* VRh5Ga4 (space group Cmmm): DFT-r2SCAN net magnetic moment 0.01 μB/atom
* SmIr3B (space group Pm-3m): WC net magnetic moment 1.01 μB/atom
* Ni3CoSe6 (space group R3): DFT-r2SCAN net magnetic moment 0.09 μB/atom
* Sr16BiSc7W8O48 (space group P-1): r²SCAN+U (remark: the magnetic order is undecided) net magnetic moment 0.10 μB/atom
* BiCuSe (space group Pmn21): DFT-r2SCAN net magnetic moment 0.00 μB/atom
* HfSn3O8 (space group P2): r²SCAN+rVV10 net magnetic moment 0.00 μB/atom
* K3CeTh2Se6 (space group C2/m): r²SCAN+rVV10 net magnetic moment 0.00 μB/atom
* V2OF5 (space group P1): r²SCAN+U net magnetic moment 0.12 μB/atom
* gamma-CuBr: HSE06+D3 net magnetic moment 0.00 μB/atom
* V2FePt6 (space group P-62m): DFT-r2SCAN net magnetic moment 0.00 μB/atom
* Th3Cu11 (space group Immm): r²SCAN+rVV10 net magnetic moment 0.00 μB/atom
* NaPb2PuCl8 (space group P2/m): r²SCAN+rVV10 net magnetic moment 0.42 μB/atom